Calculated properties

Formula & Space group & Theory & Remark & Result \\
\hline
intermetallic Ti$_{2}$V & P$\bar{3}$m1 & PET-OMAD-S (machine-learned potential) & - & unit cell volume 45.40 Å³; number of atoms in the cell 3 \\
yttrium aluminum oxide Y$_{3}$AlO$_{6}$ & R3 & DFT-PBEsol & - & cell volume V (hexagonal axes, Z = 3) 374.5 Å³ \\
intermetallic La$_{2}$Ir$_{2}$Au & P2/m & DFT-r2SCAN & - & conventional cell volume (5 atoms) 117.9 Å³ \\
lanthanum aluminum niobium oxide LaAlNb$_{2}$O$_{8}$ & Cm & DFT-r2SCAN & - & cell volume V (Z = 2) 347.3 Å³ \\
intermetallic TaIr$_{3}$ & P6$_{3}$/mmc & optB88-vdW & - & unit cell volume 121.6 Å³; number of atoms in the cell 8 \\
intermetallic LaYAu$_{2}$ & P4/mmm & DFT-r2SCAN & - & unit-cell volume 99.16 Å³; number of formula units Z 1 \\
L10 NiCu & P4/mmm & DFT (LDA) & - & volume of the conventional unit cell (2 atoms) 20.88 Å³ \\
potassium yttrium copper selenide K$_{2}$Y$_{4}$Cu$_{4}$Se$_{9}$ & C2/m & DFT-r2SCAN & - & unit cell volume (38 atoms) 908.6 Å³; volume per atom 23.91 Å³ \\
intermetallic Hf$_{5}$MoCu$_{2}$ & Fmmm & DFT-PBEsol & doubtful: the cells may differ in a second way, such as a distortion that only some of them made, so their differences needn't come from the stated change & cell volume V 571.3 Å³; number of atoms in the cell 32 \\
Sn2SSe3 & C2 & PET-OMat-S (machine-learned potential) & - & unit-cell volume 402.4 Å³; number of formula units Z 2; volume per atom 33.54 Å³ \\
Mn8Hg4B & Fd-3m & DFT-PBE & - & conventional cell volume (Z = 8) 1895 Å³ \\
orthorhombic K₂ZnSb₂Te₅ & Pnma, No. 62 & HSEsol & - & volume of the unit cell (Z = 4) 1353 Å³ \\
ordered Na$_{3}$Ta$_{0.5}$Nb$_{0.5}$Se$_{4}$ & F$\bar{4}$3m & DFT-HSE06 & - & cell volume V 2929 Å³; number of atoms in the cell 64 \\
vanadium phosphide VP & Fm$\bar{3}$m & DFT-PBE & doubtful & unit-cell volume (8 atoms) 111.4 Å³; volume per atom 13.92 Å³ \\
thallium sulfide Tl$_{2}$S & P6$_{3}$/mmc & r2SCAN+rVV10 & - & cell volume V (Z = 2) 182.8 Å³ \\
Sc2Pd5In & Pbam & DFT-r2SCAN & - & unit-cell volume (16 atoms) 264.6 Å³ \\
barium gold lead telluride BaAu$_{2}$PbTe$_{4}$ & I222 & WC & doubtful: it relaxed to a cell whose proportions differ from the given one's by over 8% & conventional cell volume (16 atoms) 519.1 Å³ \\
dysprosium cobalt boride DyCoB & P4/nmm & r2SCAN+rVV10 & - & cell volume 92.40 Å³; number of atoms in the cell 6 \\
barium copper gold telluride BaCu$_{6}$Au$_{2}$Te$_{3}$ & P4mm & DFT-r2SCAN & - & unit cell volume 244.2 Å³; number of formula units Z 1 \\
AgH$_{4}$WNS$_{4}$ & I$\bar{4}$ & HSE06+D3(BJ) & - & unit cell volume (Z = 2) 349.9 Å³ \\
rubidium tin chloride Rb$_{2}$SnCl$_{6}$ & Fm$\bar{3}$m & DFT (LDA) & - & unit-cell volume 926.1 Å³; number of formula units Z 4 \\
intermetallic MnPt$_{5}$ & Cmmm & DFT-PBEsol & - & unit cell volume 176.4 Å³; number of atoms in the cell 12; volume per atom 14.70 Å³ \\
TlCdFBr2 & P21/m & rVV10 & - & unit cell volume 272.3 Å³; number of atoms in the cell 10; volume per atom 27.23 Å³ \\
bcc Sn & Im$\bar{3}$m & DFT-r2SCAN & - & unit cell volume 53.84 Å³; number of atoms in the cell 2 \\